Computed values

| formula | symmetry | system | theory | remark | result |
|---|---|---|---|---|---|
| orthorhombic Sr3TaP3O | Pnma | for T = 300 K | r²SCAN+rVV10 | - | frequency below which heat is carried in 100 nm grains (50%) 51 cm-1; frequency below which heat is carried in 100 nm grains (90%) 97 cm-1 |
| amorphous Ge20Ag11Se47S22 | - | - | r²SCAN+rVV10 | a learned potential made the glass; this method failed its lab check; its conductivities tend to be low | Allen-Feldman thermal conductivity (100 K) 0.144 W/(m K); Allen-Feldman thermal conductivity (150 K) 0.153 W/(m K); Allen-Feldman thermal conductivity (200 K) 0.157 W/(m K); Allen-Feldman thermal conductivity (250 K) 0.159 W/(m K); Allen-Feldman thermal conductivity (400 K) 0.161 W/(m K); Allen-Feldman thermal conductivity (500 K) 0.162 W/(m K) |
| half-Heusler HfCoSb | F-43m | - | HSEsol | - | calculated band gap 1.5 eV |
| monoclinic GaAlB2P4 | Cm | - | DFT-r2SCAN | - | lattice constant a 11.61 Å; lattice constant b 3.498 Å; lattice constant c 6.250 Å; density 3.210 g/cm³; mean distance to the nearest neighbour 2.078 Å; β of the conventional cell 99.03 ° |
| FrNbSe3 | P63mc | - | r²SCAN+rVV10 | - | calculated band gap 0.2 eV |
| monoclinic Ba5Cr3O13 | P21 | - | r²SCAN+U | - | volume 18 Å³ per atom |
| orthorhombic LiY6Al5 | Cmmm | - | DFT-r2SCAN | - | unscreened plasma energy of free electrons 2.45 eV; lowest plasmon 13.20 eV; sunlight absorbed by an opaque piece 45 %; daylight through a 10 nm film 19 %; width of hyperbolic range 0.00 eV; mean interband ε2 from 800 to 2500 nm 20 |
| rhombohedral Sr4N2HI | R-3m | - | HLE16 | - | calculated smallest direct gap 2.902 eV |
| CrB-type ThRh | - | - | PBEsol+SOC | - | phonon energy below which half of the resistivity at 77 K lies 8.8 meV |
| tetragonal Rh3P2 | P-4m2 | - | DFT-r2SCAN | metallic, and in good metals electrons carry most of the heat | bulk over shear modulus 3.38; longitudinal sound speed 5.91 km/s; transverse sound speed 2.72 km/s; mean sound speed 3.07 km/s; Debye temperature 380 K; minimum lattice thermal conductivity 1.1 W/(m K) |
| triclinic C10H8Cl2CuN2 | P-1 | - | r²SCAN+rVV10 | - | electrons per atom (filled shells, N 2p) 3.4; band centre from the valence band top (filled shells, N 2p) -5.07 eV; electrons per atom (filled shells, H 1s) 0.7; band centre from the valence band top (filled shells, H 1s) -6.26 eV; electrons per atom (filled shells, Cu 3d) 9.3; band centre from the valence band top (filled shells, Cu 3d) -2.15 eV |
| trigonal FePd2O6 | P-31m | - | r²SCAN+rVV10 | - | electron density of states mass 2.9 m_e; effective density of conduction states at 300 K 1.2e+20 per cm³; distance to the next conduction band of its spin 0.28 eV; hole mass 4.0 m_e; hole density of states mass 4.5 m_e; effective density of valence states at 300 K 2.4e+20 per cm³ |
| tetragonal NbRh2Pt | P4/mmm | - | DFT-r2SCAN | - | field gradient Vzz (Nb) 0.54 ×10²¹ V/m²; field gradient's asymmetry (Nb) 0.00; quadrupole coupling size (Nb) 4.15 MHz; highest NQR line (Nb) 0.691 MHz; field gradient Vzz (Rh) -3.21 ×10²¹ V/m² |
| film of RuO2(101) on Pr2O2Se(0001) | - | - | r²SCAN+rVV10 | this method failed a lab check: work of separation | work of separation 1.73 J/m² |
| BNH5Br | Cmc21 | - | HSE12 | - | onset of strong absorption (10 per μm) 7.603 eV; reflectance at 589 nm 6.156 %; refractive index at 589 nm 1.660; extinction coefficient at 589 nm 0.000; refractive index at 193 nm 1.908; extinction coefficient at 193 nm 0.000 |
| amorphous Ti0.9B0.1O1.95 on 4H-SiC | - | - | r²SCAN with hybrid band edges | a learned potential made the glass; this method failed a lab check: barrier for electrons | electron barrier -0.328 eV |
| monoclinic Sc3SeS3 | Cm | - | r²SCAN, from the Fermi surface | - | mean plasma frequency 2.10 eV |
| monoclinic chromium tetraphosphide | C2/c | (001) slab, t_film = 5.3 Å | DFT-PBEsol | - | surface energy 1.1 J/m² |
| Ba2Mg2B2TeO10 | Cmce | at 600 K | DFT-r2SCAN | - | median free path (heat carriers) 4.2 nm; median speed (heat carriers) 2.8 km/s; median lifetime (heat carriers) 1.8 ps |
| rhombohedral Ga5AlP2As4 | R3 | +2.4% uniaxial strain parallel to [1-100] | DFT-r2SCAN | - | lowest optical phonon at the zone centre (negative if imaginary) 67.95 cm⁻¹ |
| Sc3Ir2CuAl3 | P-62m | - | DFT-r2SCAN | - | states at the Fermi level per eV per atom of its element (Sc 3d) 0.75; states at the Fermi level per eV per atom of its element (Ir 5d) 0.50; states at the Fermi level per eV per atom of its element (Cu 3d) 0.11; states at the Fermi level per eV per atom of its element (Al 3p) 0.56 |
| tetragonal HfTiCu2Si4 | P4mm | - | DFT-r2SCAN | - | wavelength (dip in reflectance) 500 nm; reflectance (dip in reflectance) 48 % |
| orthorhombic Tl4PbI6 | Pbam | - | DFT-HSE06 | - | electronic permittivity 6.07; refractive index 2.46; birefringence 0.008; reflectance below the gap 0.178; electronic polarisability 64.1 Å³ per formula unit |
| orthorhombic MgRhP | Pnma | - | DFT-r2SCAN | - | width of hyperbolic range 0.00 eV; mean interband ε2 from 800 to 2500 nm 26 |